{"formula": "Ir₂In₃", "sg": "Immm", "xc": "r2SCAN", "unscreened plasma energy of free electrons [eV]": 5.01, "least unscreened plasma energy over polarisations [eV]": 4.36, "lowest plasmon [eV]": 13.53, "plasmonic quality −ε1/ε2 at 633 nm": 0.34, "sunlight absorbed by an opaque piece [%]": 44, "daylight through a 10 nm film [%]": 45}
{"formula": "HfNb2Ga4", "sg": "I4/mmm", "xc": "r2SCAN", "unscreened plasma energy of free electrons [eV]": 2.73, "lowest plasmon [eV]": 16.93, "sunlight absorbed by an opaque piece [%]": 45, "daylight through a 10 nm film [%]": 26, "width of hyperbolic range [eV]": 0.00, "mean interband ε2 from 800 to 2500 nm": 40}